Computed values

At the r2SCAN level, Zn2HfO4 [C2/m] shows a ν of the strongest IR band of 296 cm^-1, an IIR of the strongest band of 1880 km/mol, a total infrared intensity of 5323 km/mol and a maximum polar-mode LO frequency ωLO of 712 cm^-1.

At the HSE06 + SOC level, electrons in AgZn2AlS4 [I-42m] shows a maximum S²σ/τ at room temperature of 1.9 ×10¹⁰ W/(m K² s), a maximum S²σ/τ at 600 K of 5.2 ×10¹⁰ W/(m K² s) and a maximum S²σ/τ at 900 K of 9.4 ×10¹⁰ W/(m K² s).